Calculated properties

At the PET-MAD, harmonic, at constant volume, on a structure that the potential relaxed and DFT didn't level, Mo₃PN₄ (Pnma) shows a harmonic heat capacity at 298 K by a learned potential of 144.0 J/(mol K).
According to a learned potential, harmonic, at constant volume, without any electrons' part, on a structure that the potential relaxed and DFT didn't, Ag2CdSnSeS3 (Cm) has a harmonic heat capacity at 298 K by a learned potential of 185.6 J/(mol K).
At the PET-OMat, harmonic, at constant volume, on a structure that the potential relaxed and DFT didn't level, NiSi₂O₅ (Pbcn) shows a harmonic heat capacity at 298 K by a learned potential of 129.6 J/(mol K).
At the PET-MAD, harmonic, at constant volume, on a structure that the potential relaxed and DFT didn't level, HfTi₂N₄ (hafnium titanium nitride) (R-3m) shows a harmonic heat capacity at 298 K by a learned potential of 126.0 J/(mol K).
According to PET-MAD, harmonic, at constant volume, on a structure that the potential relaxed and DFT didn't, Ba₂Al₂Se₅ (barium aluminum selenide) (C2/c) has a harmonic heat capacity at 298 K by a learned potential of 208.8 J/(mol K).
According to PET-MAD, harmonic, at constant volume, on a structure that the potential relaxed and DFT didn't, AlHf₃N₅ (aluminum hafnium nitride) (C2/m) has a harmonic heat capacity at 298 K by a learned potential of 162.9 J/(mol K).
According to a learned potential, harmonic, at constant volume, without any electrons' part, on a structure that the potential relaxed and DFT didn't, YTiRuO6 (P21/c) has a harmonic heat capacity at 298 K by a learned potential of 167.4 J/(mol K).
According to PET-OMat, harmonic, at constant volume, on a structure that the potential relaxed and DFT didn't, Mo3Al4B2 (P2/c) has a harmonic heat capacity at 298 K by a learned potential of 182.7 J/(mol K).
According to PET-MAD, harmonic, at constant volume, on a structure that the potential relaxed and DFT didn't, intermetallic Cu₃Zn₃In (P2₁/m) has a harmonic heat capacity at 298 K by a learned potential of 167.3 J/(mol K).
According to a learned potential, harmonic, at constant volume, without any electrons' part, on a structure that the potential relaxed and DFT didn't, GdIn₃Ga₈F₃₆ (gadolinium indium gallium fluoride) (P321) (element: Gd) has a harmonic heat capacity at 298 K by a learned potential of 979 J/(mol K).
According to PET-OMat, harmonic, at constant volume, on a structure that the potential relaxed and DFT didn't, HfV₂O₅ (hafnium vanadium oxide) (Cmcm) has a harmonic heat capacity at 298 K by a learned potential of 153.6 J/(mol K).
At the PET-MAD, harmonic, at constant volume, on a structure that the potential relaxed and DFT didn't level, LaYTiO₅ (lanthanum yttrium titanium oxide) (Pnma) shows a harmonic heat capacity at 298 K by a learned potential of 159.2 J/(mol K).
According to a learned potential, harmonic, at constant volume, without any electrons' part, on a structure that the potential relaxed and DFT didn't, Ca3As2F4 (C2221) has a harmonic heat capacity at 298 K by a learned potential of 201.6 J/(mol K).
At the PET-MAD, harmonic, at constant volume, on a structure that the potential relaxed and DFT didn't level, ScS₂ (scandium sulfide) (P2/c) shows a harmonic heat capacity at 298 K by a learned potential of 67.2 J/(mol K).
At the a learned potential, harmonic, at constant volume, on a structure that the potential relaxed and DFT didn't level, defect chalcopyrite HgIn₂Te₄ shows a harmonic heat capacity at 298 K by a learned potential of 170.1 J/(mol K).
At the PET-MAD, harmonic, at constant volume, on a structure that the potential relaxed and DFT didn't level, MgPNS₂ (I4₁cd) shows a harmonic heat capacity at 298 K by a learned potential of 95.0 J/(mol K).
According to PET-OMat, harmonic, at constant volume, on a structure that the potential relaxed and DFT didn't, AcSbS₃ (P2₁/c) has a harmonic heat capacity at 298 K by a learned potential of 117.0 J/(mol K).
At the PET-MAD, harmonic, at constant volume, on a structure that the potential relaxed and DFT didn't level, HgBeSe2 (Pna21) shows a harmonic heat capacity at 298 K by a learned potential of 88.8 J/(mol K).
According to a learned potential, harmonic, at constant volume, without any electrons' part, on a structure that the potential relaxed and DFT didn't, Ca₂PN₃ (Cmce) has a harmonic heat capacity at 298 K by a learned potential of 102.6 J/(mol K).
According to a learned potential, harmonic, at constant volume, without any electrons' part, on a structure that the potential relaxed and DFT didn't, Ta2OsC3 (P-62m) has a harmonic heat capacity at 298 K by a learned potential of 105.6 J/(mol K).
According to PET-OMat, harmonic, at constant volume, on a structure that the potential relaxed and DFT didn't, InSbO₃ (P4₁) has a harmonic heat capacity at 298 K by a learned potential of 103.0 J/(mol K).
At the PET-OMat, harmonic, at constant volume, on a structure that the potential relaxed and DFT didn't level, Sc₃Ge₂ (scandium germanide) (I4/mcm) shows a harmonic heat capacity at 298 K by a learned potential of 117.5 J/(mol K).
According to a learned potential, harmonic, at constant volume, without any electrons' part, on a structure that the potential relaxed and DFT didn't, PbW₂O₈ (lead tungsten oxide) (P2/c) has a harmonic heat capacity at 298 K by a learned potential of 200 J/(mol K).
At the PET-MAD, harmonic, at constant volume, on a structure that the potential relaxed and DFT didn't level, BaTiP₂ (barium titanium phosphide) (Pnma) shows a harmonic heat capacity at 298 K by a learned potential of 91.2 J/(mol K).
At the a learned potential, harmonic, at constant volume, without any electrons' part, on a structure that the potential relaxed and DFT didn't level, CaSiP₂ (P4₁2₁2) shows a harmonic heat capacity at 298 K by a learned potential of 85.2 J/(mol K).
According to PET-MAD, harmonic, at constant volume, on a structure that the potential relaxed and DFT didn't, Y₂Ge₃N₄ (Pma2) has a harmonic heat capacity at 298 K by a learned potential of 176.4 J/(mol K).
At the PET-OMat, harmonic, at constant volume, on a structure that the potential relaxed and DFT didn't level, Mn₃ZrS₅ (manganese zirconium sulfide) (C2/m) shows a harmonic heat capacity at 298 K by a learned potential of 207.9 J/(mol K).
At the a learned potential, harmonic, at constant volume, without any electrons' part, on a structure that the potential relaxed and DFT didn't level, Zn₃BeS₄ (zinc beryllium sulfide) (I-42m) shows a harmonic heat capacity at 298 K by a learned potential of 170.4 J/(mol K).
At the PET-MAD, harmonic, at constant volume, on a structure that the potential relaxed and DFT didn't level, intermetallic Ir₃Cu₅ (P4₁32) shows a harmonic heat capacity at 298 K by a learned potential of 189.6 J/(mol K).
According to a learned potential, harmonic, at constant volume, on a structure that the potential relaxed and DFT didn't, Na₂TlCl₃ (sodium thallium chloride) (P-3m1) has a harmonic heat capacity at 298 K by a learned potential of 144.6 J/(mol K).
According to a learned potential, harmonic, at constant volume, without any electrons' part, on a structure that the potential relaxed and DFT didn't, Mo4TcSiB2 (I4/mcm) has a harmonic heat capacity at 298 K by a learned potential of 166.4 J/(mol K).
At the PET-MAD, harmonic, at constant volume, on a structure that the potential relaxed and DFT didn't level, Ca₄Ga₅As (calcium gallium arsenide) (P-3m1) shows a harmonic heat capacity at 298 K by a learned potential of 238 J/(mol K).